First-principles data

[rigid-ion Morse (force field)] SnGeSi2O8 in C2: volume of the conventional unit cell = 468.5 Å³, number of formula units Z = 2
[DFT (r2SCAN)] Ba4BiTe2I in I4/mmm: unit cell volume = 722.1 Å³, number of atoms in the cell = 16, volume per atom = 45.13 Å³
[DFT (r2SCAN)] Zn2TeSe in Pmc21: unit cell volume = 204.4 Å³, number of formula units Z = 2
[DFT (r2SCAN)] perovskite CaCrO3 (remark: not the ground state): volume of the conventional unit cell (20 atoms) = 209.1 Å³
[DFT (PBEsol)] ordered Zr0.2Hf0.8N in Immm: volume of the conventional unit cell = 228.3 Å³, number of atoms in the cell = 20
[DFT (LDA)] HfPdCu4 in F-43m: volume of the conventional unit cell (24 atoms) = 303.4 Å³
[DFT (r2SCAN)] cubic CaTa2O6: volume of the unit cell (Z = 4) = 471.2 Å³, volume per atom = 13.09 Å³
[PBE+D3(BJ)] ordered HfSe0.25S0.75Te in P3m1: unit cell volume (12 atoms) = 306.3 Å³